Computed values

Crystal; Space group; Theory; Result
K2NaNpCl6; P21/c; r²SCAN+U; Np magnetic moment 3.70 μ_B
RbEuBr3; I4/mcm; r²SCAN+rVV10; Eu magnetic moment 6.88 μ_B
TlMnNpS4; P2_1/m; DFT-r2SCAN; "Mn magnetic moment 3.25 μ_B; Np magnetic moment 3.29 μ_B"
La2Mg4FeCu; Amm2; DFT-r2SCAN; Fe magnetic moment 2.64 μ_B
TaMnRhPt; Pmmm; DFT-r2SCAN; "Ta magnetic moment -0.47 μ_B; Mn magnetic moment 3.38 μ_B; Rh magnetic moment 0.16 μ_B; Pt magnetic moment 0.07 μ_B"
CuNiCo4S8; F-43m; DFT-r2SCAN; Co magnetic moment 0.00 μ_B
TaCo3Ga2; P-3m1; DFT-r2SCAN; Ta magnetic moment -0.16 μ_B
EuZn2Ge2; I4/mmm; DFT-r2SCAN; Eu magnetic moment 6.86 μ_B
Na2EuMgSb2; Pmc21; r²SCAN+rVV10; Eu magnetic moment 6.90 μ_B
YNiRu2C; P4/mmm; DFT-r2SCAN; "Y magnetic moment -0.05 μ_B; Ni magnetic moment 0.43 μ_B; Ru magnetic moment 0.31 μ_B"
NiIr6Ga5; Immm; DFT-r2SCAN; Ni magnetic moment 1.04 μ_B
YCu3Ni4O12; Im-3; r²SCAN+U; "Cu magnetic moment 0.04 μ_B; Ni magnetic moment 1.14 μ_B; O magnetic moment -0.07 μ_B"
MnAsSe; P2_1/c; DFT-r2SCAN; "Mn magnetic moment 3.99 μ_B; As magnetic moment -0.14 μ_B"
Ni9Al2Sn; P4/mmm; DFT-r2SCAN; Al magnetic moment -0.03 μ_B
SrCa2PuO6; R3; DFT-r2SCAN; Pu magnetic moment 2.07 μ_B
VWMoMn; F-43m; DFT-r2SCAN; "V magnetic moment -1.45 μ_B; W magnetic moment -0.49 μ_B; Mo magnetic moment 0.40 μ_B; Mn magnetic moment 2.46 μ_B"
KNa2CeBr6; R3; r²SCAN+U; Ce magnetic moment 1.01 μ_B
Ti2Ni3Si; P63/mmc; DFT-r2SCAN; "Ti magnetic moment 0.57 μ_B; Ni magnetic moment 0.07 μ_B"
K3Ag2NiCl8; P-3m1; r²SCAN+U+rVV10; "Ag magnetic moment -0.12 μ_B; Ni magnetic moment 1.48 μ_B"
Sr2PtCmO6; P2_1/c; DFT-r2SCAN; "Pt magnetic moment -0.16 μ_B; Cm local moment mCm 5.93 μ_B"
VFeRuPt; Pmmm; DFT-r2SCAN; "V magnetic moment -1.42 μ_B; Fe magnetic moment 3.12 μ_B; Ru magnetic moment 0.89 μ_B; Pt magnetic moment 0.17 μ_B"
MnAl10; Fd-3m; DFT-r2SCAN; Mn magnetic moment 2.25 μ_B
LaRhSb2; P4/nmm; r²SCAN+rVV10; Rh magnetic moment 0.34 μ_B
Ti4CrBi2; I4/mcm; DFT-r2SCAN; "Ti magnetic moment 0.26 μ_B; Cr magnetic moment -1.10 μ_B; Bi magnetic moment -0.04 μ_B"